compound & symmetry & system & theory & remark & result \\
\hline
KCdCl2F & P21/m & - & r²SCAN+rVV10 & - & electron effective mass for density of states calculations 0.49 m0; N_c at 300 K 8.6e+18 cm⁻³; energy separation between the two lowest conduction bands 1.13 eV; hole effective mass m_h* 7.2 m0; hole density-of-states effective mass 19 m0; 300 K effective density of valence-band states N_V 2.1e+21 cm⁻³ \\
CuSnBiSe₃ & P2₁/m & Va_Bi⁰ center, 24-atom host supercell, chemical potentials taken from the elemental phases & LDA & doubtful: it includes the strain energy of another functional's geometry & defect formation enthalpy ΔH_f 1.44 eV \\
ordered RbAgSe₀.₅Te₀.₅ & P6̄m2 & Cu_Ag center (next to 3 Te), 1-in-8 replacement & AM05 & doubtful: it includes the strain energy of another functional's geometry & substitutional energy 0.28 eV \\
SrNb₈O₁₄ & Pbam & - & r2SCAN & - & net magnetization 0.00 μ_B/atom \\
C10H14MgN4O8 & P-1 & - & r²SCAN+rVV10 & - & single-crystal elastic constant C11 30.2 GPa; single-crystal elastic constant C12 15.9 GPa; single-crystal elastic constant C13 15.6 GPa; single-crystal elastic constant C22 23.0 GPa; single-crystal elastic constant C23 20.6 GPa; single-crystal elastic constant C33 58.3 GPa \\
Ba₂Mg₂Sb₂O & P6₃/mmc & - & r²SCAN+rVV10 and r²SCAN & - & electron Fröhlich parameter α_e 0.932; polaron binding energy for electrons 24 meV; e⁻ polaron eff. mass 0.38 m0; Fröhlich α (holes) 1.03; stabilisation energy of the hole polaron 26 meV; m* (hole polaron) 0.62 m0 \\
Sn₃MoF₉ & Cc & - & r²SCAN+U & - & single-crystal elastic constant C46 0.6 GPa \\
Co₂AgAl & P4/mmm & in the unit cell of Co₂CuAl & rev-vdW-DF2 & - & net magnetization 0.44 μ_B/atom \\
ordered SrZnGe₀.₅Si₀.₅ & P6̄m2 & - & r2SCAN & - & DOS at the Fermi level 0.16 per eV per atom \\
Fe₄Pd₃Ni & I4/mmm & - & r2SCAN & - & net magnetization 1.72 μ_B/atom \\
C5H6N2OSe & P21/c & - & r²SCAN+rVV10 shifted to the HSE06 gap & - & n(0) 1.94; high-frequency dielectric constant 3.75; real part of the complex refractive index at 589 nm 2.03; zero-frequency electronic birefringence Δn(0) 0.488; birefringence at 589 nm 0.569; V-number 11 \\
HfCl₂ & R3m & - & rVV10 & - & computed band gap E_g 0.75 eV \\
Mn₃PtAs₂ & I4̄2d & - & r2SCAN & - & largest local moment 3.90 Bohr magnetons; J_s 0.57 T; abs((N_↑ − N_↓)/(N_↑ + N_↓)) at E_F 85 % \\
La₃Y₂Ge₃ & P6₃/mcm & - & r2SCAN & - & DOS at the Fermi level 0.60 per eV per atom \\
PrCdAsO & P4/nmm & - & r2SCAN & - & mean Pr Bader volume 19.2 Å³; mean Cd Bader volume 19.4 Å³; mean As Bader volume 29.6 Å³; mean O Bader volume 13.9 Å³ \\
Fe₄IrPdSi₂ & P4̄m2 & - & TM & - & net magnetization 1.25 μ_B/atom \\